Calculated properties

Pd3Cu (I4/mmm) by r2SCAN → distance to the convex hull 6 meV atom⁻¹, cohesive energy 4.10 eV/atom, Fermi-level density of states 1.06 per eV per atom, band value of the electronic specific heat coefficient 10.04 mJ/(mol K²), ρ_calc 11.22 g cm⁻³
MgGa4Al4 (I4/mmm) by r2SCAN → distance to the convex hull 116 meV atom⁻¹, cohesive energy 2.99 eV/atom, Fermi-level density of states 0.36 per eV per atom, band value of the electronic specific heat coefficient 7.65 mJ/(mol K²), ρ_calc 4.45 g cm⁻³
Cu3Au-type La3In by r2SCAN → distance to the convex hull 6 meV atom⁻¹, cohesive energy 3.93 eV/atom, Fermi-level density of states 1.19 per eV per atom, band value of the electronic specific heat coefficient 11.24 mJ/(mol K²), ρ_calc 6.73 g cm⁻³
MgZn5Ga8 (I-4) by r2SCAN → distance to the convex hull 67 meV atom⁻¹, cohesive energy 2.24 eV/atom, Fermi-level density of states 0.15 per eV per atom, band value of the electronic specific heat coefficient 4.9 mJ/(mol K²), ρ_calc 6.16 g cm⁻³
Ti2MoC2 (C2/m) by r2SCAN → distance to the convex hull 126 meV atom⁻¹, cohesive energy 6.70 eV/atom, Fermi-level density of states 0.51 per eV per atom, band value of the electronic specific heat coefficient 6.05 mJ/(mol K²), ρ_calc 6.06 g cm⁻³
Zr3Ti3Au2 (Pmm2) by r2SCAN → distance to the convex hull 46 meV atom⁻¹, cohesive energy 5.08 eV/atom, Fermi-level density of states 0.89 per eV per atom, band value of the electronic specific heat coefficient 16.80 mJ/(mol K²), ρ_calc 8.95 g cm⁻³, formation energy with SOC -0.368 eV/atom
Y2RhSi3 (P6/mmm) by r2SCAN → distance to the convex hull 0.0 meV atom⁻¹, cohesive energy 5.61 eV/atom, Fermi-level density of states 0.41 per eV per atom, band value of the electronic specific heat coefficient 5.88 mJ/(mol K²), ρ_calc 5.27 g cm⁻³
SrIrCu3 (Cmcm) by r2SCAN → distance to the convex hull 120 meV atom⁻¹, cohesive energy 4.15 eV/atom, Fermi-level density of states 0.42 per eV per atom, band value of the electronic specific heat coefficient 4.95 mJ/(mol K²), ρ_calc 9.16 g cm⁻³, formation energy with SOC -0.029 eV/atom
RbCdFe2Br8 (C2/m) by r2SCAN+U+rVV10 → distance to the convex hull 94 meV atom⁻¹, Fermi-level density of states 0.47 per eV per atom, band value of the electronic specific heat coefficient 13.3 mJ/(mol K²), ρ_calc 4.02 g cm⁻³
CuPd2F11 (Ibam) by r2SCAN+rVV10 → distance to the convex hull 137 meV atom⁻¹, cohesive energy 2.97 eV/atom, Fermi-level density of states 0.72 per eV per atom, band value of the electronic specific heat coefficient 23.9 mJ/(mol K²), ρ_calc 3.85 g cm⁻³
Zr6ON (R-3) by r2SCAN → distance to the convex hull 0.0 meV atom⁻¹, cohesive energy 6.50 eV/atom, Fermi-level density of states 0.56 per eV per atom, band value of the electronic specific heat coefficient 10.56 mJ/(mol K²), ρ_calc 6.61 g cm⁻³
Y2FeCo (R3m) by r2SCAN+rVV10 → distance to the convex hull 100 meV atom⁻¹, cohesive energy 4.66 eV/atom, Fermi-level density of states 0.40 per eV per atom, band value of the electronic specific heat coefficient 3.80 mJ/(mol K²), ρ_calc 5.41 g cm⁻³